Simulation summary

MS-B86bl gives tetragonal MgGaAl (space group I4mm, #107) a heat of formation of -0.04 eV/atom.
DFT (r2SCAN) predicts that orthorhombic Co₃Ir (space group Pmm2, #25) has a heat of formation of 0.03 eV/atom.
r2SCAN+rVV10 predicts that orthorhombic SnSi₄C₃Ge₂ (space group Imm2, #44) (under biaxial strain of -0.5% in the (100) plane) has a cell parameter a of 3.123 angstrom, a lattice parameter b of 3.210 angstrom, a c lattice constant of 31.63 angstrom, a volumetric mass density of 4.319 g/cm³, a mean nearest-neighbor separation of 2.022 angstrom and a shortest center-to-vertex distance in the Si coordination polyhedron of 1.803 angstrom.
r2SCAN+SOC gives electrons in monoclinic PbTaF₇ (space group P2₁/m, #11) a thermopower at 300 K for a doping level of 1e+18 cm⁻³ of -622 μV/K, a thermopower at 300 K for a doping level of 1e+19 cm⁻³ of -425 μV/K, a thermopower at 300 K for a doping level of 1e+20 cm⁻³ of -233 μV/K and a thermopower at 300 K for a doping level of 1e+21 cm⁻³ of -78 μV/K.
HSE06+SOC predicts that holes in monoclinic LiSrB₃S₆ (space group Cc, #9) has a thermopower at 900 K for a doping level of 1e+18 cm⁻³ of 763 μV/K, a thermopower at 900 K for a doping level of 1e+19 cm⁻³ of 564 μV/K, a thermopower at 900 K for a doping level of 1e+20 cm⁻³ of 366 μV/K and a thermopower at 900 K for a doping level of 1e+21 cm⁻³ of 169 μV/K.
r2SCAN+rVV10 predicts that tetragonal CsCdP (space group P4/nmm, #129) has an E(VB) − E(VB−1) of 0.00 eV.
DFT (r2SCAN) predicts that tetragonal Sr₂AgZn₇ (space group P-4m2, #115) has a C11 of 83.5 GPa, a C12 of 27.9 GPa, a C13 of 54.3 GPa, a C33 of 66.0 GPa, a C44 of 25.3 GPa and a C66 of 16.2 GPa.
r2SCAN+rVV10 gives CuHg6Zn8CmSe8S8 (space group Cm) a compression modulus of 64 GPa.
DFT (r2SCAN) predicts that rhombohedral Cs₄PrAc₃O₈ (space group R-3m, #166) has a me* of 0.58 m_0.
r2SCAN with HSE06 band edges predicts that N on Ge's site in SrMgGe (space group Pnma) (in the growth that favours it most) has a formation energy at the VBM for charge state +1 of 1.63 eV, a formation energy at the VBM for charge state 0 of 1.79 eV and a formation energy at the VBM for charge state -1 of 2.39 eV.
DFT (r2SCAN) predicts that Sm2RuGe2 (space group C2/m) has a Sm-5d N(EF) per eV per Sm atom of 0.75, a Ru-4d N(EF) per eV per Ru atom of 0.65, a Ge-4s N(EF) per eV per Ge atom of 0.022 and a Ge-4p N(EF) per eV per Ge atom of 0.22.
DFT (r2SCAN) predicts that rhombohedral LiSr₃SbO₆ (space group R-3c, #167) has a Fröhlich polaron constant α of conduction electrons of 2.26, an electron polaron stabilization energy of 136 meV, a polaron effective mass m*p (electron) of 0.66 m_0, a Fröhlich coupling constant α for holes of 5.42, a binding energy of the hole polaron of 341 meV and an average LO phonon energy of 58 meV.
DFT (r2SCAN) predicts that orthorhombic SrCuScS₃ (space group Cmcm, #63) has a square root of the per-axis mean-square displacement (MSD) of Sr at 298 K of 0.109 angstrom, a square root of the per-axis mean-square displacement (MSD) of Cu at 298 K of 0.104 angstrom, a square root of the per-axis mean-square displacement (MSD) of Sc at 298 K of 0.086 angstrom and a square root of the per-axis mean-square displacement (MSD) of S at 298 K of 0.086 angstrom.
hybrid DFT (HSE06) gives CTGS (Ca₃Ga₃TaSi₂O₁₄) a heat of formation of -2.77 eV/atom.
r2SCAN+SOC predicts that tetragonal MgVNi₂ (space group P4/mmm, #123) has a mL(V) with spins along the a direction of -0.004 μ_B.
DFT (r2SCAN) gives hexagonal Ba₃LaIr₂O₉ (space group P6₃/mmc, #194) a density of states at the Fermi energy including spin-orbit interaction of 0.35 per eV per atom.
r2SCAN shifted to the HSE06 gap gives orthorhombic NaCuTiO₃ (space group Pnma, #62) a n (E ∥ a, λ = 589 nm) of 2.12, a refractive index at 589 nm for light polarized along b of 2.39 and an index of refraction for c-polarized light (589 nm) of 2.28.
r2SCAN+rVV10 predicts that Mg₂Si(110) (Fm-3m) on a CuAlS₂(110) (I-42d) substrate, fit 2 has an ideal work of separation of 0.799 J/m^2, a shortest interfacial contact distance of 2.30 angstrom and a dipole-induced potential shift at the interface of -1.17 eV.
DFT (r2SCAN) gives monoclinic Am(HF)(BF₄)₂F (space group P2₁/m, #11) a me* of 17.00 m_0.
r2SCAN with HSE06 band edges predicts that substitutional H on the C site in β-SiC (at the allowed chemical potentials that minimize its formation energy) (remark: further charges may be stable) has a formation energy at the VBM for charge state +3 of 1.06 eV, a formation energy at the VBM for charge state +2 of 2.02 eV, a formation energy at the VBM for charge state +1 of 2.96 eV, a formation energy at the VBM for charge state 0 of 5.05 eV and a formation energy at the VBM for charge state -1 of 7.84 eV.
DFT (r2SCAN) predicts that cubic LaIr₄In (space group F-43m, #216) has a mean atoms-in-molecules (AIM) basin volume for La of 18.1 Å^3, a mean atoms-in-molecules (AIM) basin volume for Ir of 18.6 Å^3 and a mean atoms-in-molecules (AIM) basin volume for In of 16.7 Å^3.
r2SCAN+rVV10 gives tetragonal Ti₃Te₂ (space group I4/mmm, #139) a real part of the dielectric function at 633 nm of 7.2 and a dielectric loss factor ε″ at 633 nm wavelength of 18.
r2SCAN+U gives trigonal MgZnNiTi₃O₉ (space group P3, #143) a formation energy relative to the convex hull of 12 meV/atom and a volumetric mass density of 4.71 g/cm³.
DFT (r2SCAN) predicts that orthorhombic Zn₂NF (space group Pna2₁, #33) has an index of refraction for a-polarized light of 1.850, a refractive index for polarisation parallel to the b-axis of 1.807 and a n (E ∥ c) of 1.860.